Simulation summary

Crystal; Space group; Method; Remark; Result
rhombohedral Y3TiO6; R3; HSE06; -; volume of the unit cell (hexagonal axes, Z = 3) 400.4 Å³
Sr5Pd2Ag; I4/mcm; r2SCAN; -; "unit-cell volume 1058 Å³; number of formula units Z 4"
rhombohedral Ba2NF; R-3m; r2SCAN+D4; -; conventional cell volume (hexagonal axes, 12 atoms) 272.9 Å³
hexagonal AuC6; P6/mmm; GFN1-xTB (tight binding); doubtful: it relaxed to a cell whose proportions differ from the given one's by over 8%; cell volume V (7 atoms) 95.61 Å³
tetragonal Li2B4O7 (lithium tetraborate); I41cd; vdW-DF3-opt2; -; volume of the unit cell (Z = 8) 923.5 Å³
tetragonal ordered Cd0.5Zn0.5Te; P-4m2; PW91; -; volume of the unit cell (4 atoms) 131.1 Å³
cubic LiPdIn2; Fm-3m; LDA; -; "unit cell volume 267.1 Å³; number of formula units Z 4"
YGaN2; R-3m; PBEsol; -; "volume of the conventional unit cell (hexagonal axes, 12 atoms) 141.7 Å³; volume per atom 11.81 Å³"